According to r2SCAN+rVV10, a Pd (001) coating on ZrO2-terminated BaZrO3 (001) (cubic perovskite structure) (remark: this method failed a lab check: a work of adhesion's change between two substrates) has an ideal work of separation (W_sep) of 1.45 J/m², a work of adhesion (capped at twice the metal surface energy) of 1.45 J/m² and a contact angle of 108 deg.
At the r2SCAN with HSE06 band edges level, Ta on Ti's site in Ti2O(PO4)2 (space group P-1) (site 2i at 0.28 0.77 0.15) (remark: further charges may be stable) shows a PL band width W(300 K) for hole capture by the 0 state of 0.84 eV.
According to r2SCAN meta-GGA, LaPd9Sn2 (space group P4/mmm) has a tin 5s occupation number per atom of 1.4, an occupied Sn 5s band centre relative to E_F of -7.71 eV, a tin 5p occupation number per atom of 2.3 and an occupied Sn 5p band centre relative to E_F of -4.43 eV.
According to r2SCAN meta-GGA, Ba2Au2Zn15 intermetallic (space group R-3m, #166) has a density of electronic states at ε_F of 0.40 per eV per atom.
According to r2SCAN meta-GGA, Mn3Pd4Al (space group I4/mmm) has a ΔH_f of -0.61 eV per atom.
At the MACE-MPA-0 (machine-learned potential) level, zirconium selenide (Zr3Se) (space group Cmcm, #63) (ε_[010] = +1.5%, uniaxial) shows an E(ε) − E(0) of 1.785 meV/atom and an applied uniaxial stress (σ > 0 for tension) of 1.809 GPa.
At the r2SCAN+U level, LuTiO3 (space group Pnma) shows a root-mean-square displacement of Lu along one axis at 0 K of 0.031 Å, a root-mean-square displacement of Ti along one axis at 0 K of 0.037 Å and a root-mean-square displacement of O along one axis at 0 K of 0.055 Å.
At the HSE06 hybrid DFT level, PbRbSbO4 (space group P2_1/m, #11) shows a theoretical bandgap energy of 4.21 eV.
According to r2SCAN meta-GGA, Ni6RhGa intermetallic (space group C2/m, #12) has a nickel 3d occupation number per atom of 8.8, an occupied Ni 3d band centre relative to E_F of -2.14 eV, a rhodium 4d occupation number per atom of 8.3, an occupied Rh 4d band centre relative to E_F of -3.21 eV, a gallium 4s occupation number per atom of 1.3 and an occupied Ga 4s band centre relative to E_F of -7.85 eV.
At the DFT-LDA level, BiCaSbF8 (space group Cm, #8) shows a cell volume per atom of 13.8 Å³ per atom.
According to r2SCANh, lithium tantalum oxide (Li7TaO6) (space group R3, #146) has a theoretical direct gap E_g^dir of 6.16 eV, a crystal density of 4.25 g/cm^3 and a ΔE vs. competing phases of 35 meV/atom.
At the r2SCAN meta-GGA level, zirconium cobalt germanide (Zr4Co3Ge) (space group Pm, #6) shows an elastic stiffness constant C46 of -9.2 GPa.
According to r2SCAN+rVV10, HfIr3 (110) [Pm-3m] grown on SrGd2O4 (001) [Pnma] has a minimum interfacial distance of 1.99 Å and a dipole potential step across the interface of 1.63 eV.
At the HSE06 hybrid DFT level, the W_In–Zr_In complex in cubic In2O3 (remark: shallow levels aren't counted) shows a most positive stable net charge of 4 e and a lowest stable charge state of 3 e.
According to r2SCAN meta-GGA, lanthanum aluminum silicide (La2AlSi3) (space group Imm2, #44) has an elastic stiffness constant C11 of 138 GPa, an elastic stiffness constant C12 of 49.4 GPa, an elastic stiffness constant C13 of 59.7 GPa, an elastic stiffness constant C22 of 102 GPa, an elastic stiffness constant C23 of 53.4 GPa and an elastic stiffness constant C33 of 177 GPa.
At the r2SCAN+rVV10 level, lanthanum cerium bromide (La2CeBr6) (space group C2/m, #12) shows a magnetic moment of 0.44 Bohr magnetons per atom.
According to r2SCAN meta-GGA, the (0001) surface of Zr3Au2N2 (space group R-3m) has a surface energy σ of 1.04 J/m².
At the HSE06 hybrid DFT level, vacancy-ordered double perovskite Rb2SeBr6 (space group Fm-3m) shows an a-axis lattice constant of 10.76 Å, a crystal density of 3.893 g/cm^3, an average nearest-neighbor distance of 2.840 Å, a shortest Rb–X distance (X in the first shell) of 3.805 Å and a first-shell Rb bond distance (max.) of 3.805 Å.
At the r2SCAN + spin-orbit coupling level, holes in CsSiP2O7F (space group P2_1, #4) (remark: The holes are so heavy that they may hop rather than move in bands, which the calculation assumes) shows a peak thermoelectric power factor per relaxation time at room temperature of 8.9 ×10¹⁰ W/(m K² s), a peak thermoelectric power factor per relaxation time at 600 K of 12 ×10¹⁰ W/(m K² s) and a peak thermoelectric power factor per relaxation time at 900 K of 12 ×10¹⁰ W/(m K² s).
At the r2SCAN+rVV10 level, zirconium tantalum oxide (ZrTa2O7) (space group Pnna, #52) shows a crystal density of 7.71 g/cm^3, a ΔE vs. competing phases of 43 meV/atom and a cohesive energy per atom of 7.55 eV per atom.
According to r2SCAN+rVV10, Cd7ZnTe8 (space group F-43m) has a ΔH_f of -0.51 eV per atom.
According to r2SCAN meta-GGA, Mg5Ag intermetallic (space group Cm, #8) has an elastic stiffness constant C11 of 79.9 GPa, an elastic stiffness constant C12 of 28.3 GPa, an elastic stiffness constant C13 of 28.4 GPa, an elastic stiffness constant C22 of 75.1 GPa, an elastic stiffness constant C23 of 35.3 GPa and an elastic stiffness constant C33 of 74.3 GPa.
At the r2SCAN+U level, Cs2V2O9P2 (space group P-1, #2) shows an electron DOS mass m_de of 7.3 m0, a N_c at room temperature of 4.9e+20 per cm³, an energy difference from the first conduction band to the next with the same spin of 0.24 eV, a density of states effective mass of holes of 27 m0, a N_V (300 K) of 3.5e+21 per cm³ and an energy separation to the next valence band of the same spin of 0.07 eV.
According to r2SCAN+rVV10 shifted to the HSE06 gap, thallium aluminum selenide (TlAlSe2) (space group I4/mcm, #140) has a refractive index n (λ → ∞) of 2.78, an optical dielectric constant of 7.73, a refractive index at 589 nm of 3.13, a Δn (long-wavelength limit) of 0.111, a Δn(589 nm) of 0.083 and a direct absorption edge (α = 1 μm⁻¹) of 1.87 eV.
According to r2SCAN meta-GGA, LaRuIn2 intermetallic (space group Cmcm, #63) has a CIE L* of 74, an a* value of 0.00, a CIELAB yellow-blue coordinate b* of 0.00 and a C* (CIELAB color) of 0.00.
According to r2SCAN + spin-orbit coupling, electrons in Ag3Co(CN)6 (space group P-31m) has a peak thermoelectric power factor per relaxation time at room temperature of 19 ×10¹⁰ W/(m K² s), a peak thermoelectric power factor per relaxation time at 600 K of 36 ×10¹⁰ W/(m K² s) and a peak thermoelectric power factor per relaxation time at 900 K of 40 ×10¹⁰ W/(m K² s).
At the r2SCAN+rVV10 level, Cs2BeCrS4 (space group Fddd) (at 300 K) shows a median free path of the heat carriers of 8.2 nm, a median group speed of heat-conducting phonon modes of 1.9 km/s and a median lifetime of heat-carrying phonons of 5.2 ps.
At the r2SCAN meta-GGA level, WMoRhPt intermetallic (space group Pmmm, #47) shows a spectral width of the hyperbolic regime of 0.00 eV and a ⟨ε_2^inter⟩ (800–2500 nm) of 39.
According to r2SCAN meta-GGA, ordered W0.5Mo0.5B2(101) surface (space group Pmmn, #59) has a surface energy σ of 3.07 J/m².
According to DFT (PBEsol), In2SiS (space group R-3m, #166) has a cell volume per atom of 21.3 Å³ per atom.
At the Boltzmann equation in r2SCAN+U level, lithium copper oxide (LiCuO2) (space group C2/m, #12) (temperature: 300) shows a directionally averaged κ_L at room temperature (BTE, r2SCAN+U) of 15.47 W m⁻¹ K⁻¹, a smallest eigenvalue of the κ_lat tensor (r2SCAN+U, T = 300 K) of 5.66 W m⁻¹ K⁻¹, a r2SCAN+U anisotropy ratio (max/min) of the lattice thermal conductivity at room temperature of 5.8, a r2SCAN+U average phonon linewidth-to-frequency ratio at room temperature of 3.6 % and a proportion of κ_lat due to intermode phonon tunnelling at room temperature (Boltzmann transport, r²SCAN+U) of 2.05 %.
At the r2SCAN meta-GGA level, Mg2Sc6ON (space group Fm-3m, #225) shows a bulk modulus of 93 GPa.